First-principles data

Calculations on Y2ScInN4 (I-4m2) with MS2 yield a unit cell volume of 213.6 Å³ and a number of atoms in the cell of 16.
Calculations on MgCu2WO6 (#146) with DFT-PBEsol yield a unit cell volume (hexagonal axes, 30 atoms) of 316.2 Å³.
Calculations on Sr3Pt7Zn2 (#166) with DFT (r2SCAN) yield a unit cell volume (hexagonal axes) of 686.5 Å³ and a number of atoms in the cell of 36.
With DFT (r2SCAN), we obtain for ZrTiTa2 (#216) a unit cell volume (16 atoms) of 305.4 Å³.
Calculations on WMoCSi (P3m1) with PET-OMat-S (machine-learned potential) yield a unit cell volume (Z = 1) of 50.47 Å³.
Calculations on K3BiTe3 (#198) with r²SCAN+rVV10 yield a unit cell volume (Z = 4) of 1084 Å³.
With r²SCAN+rVV10, we obtain for C8H6N6NiZn (#15) a unit cell volume of 1137 Å³ and a number of atoms in the cell of 88.
With DFT (r2SCAN), we obtain for NaLiO (#129) a unit cell volume of 64.62 Å³, a number of formula units Z of 2 and a volume per atom of 10.77 Å³.
Calculations on sulvanite Cu3VS4 (#215) with r²SCAN+rVV10 yield a unit cell volume (8 atoms) of 152.0 Å³.
Calculations on Sc3Pd2Zn (#123) with DFT (r2SCAN) yield a unit cell volume (6 atoms) of 108.2 Å³.
With DFT (r2SCAN), we obtain for Hf5AlPb2 (I4/mcm) a unit cell volume of 688.6 Å³ and a number of formula units Z of 4.
Calculations on LuAu2 (#139) with DFT (r2SCAN) yield a unit cell volume of 119.1 Å³ and a number of atoms in the cell of 6.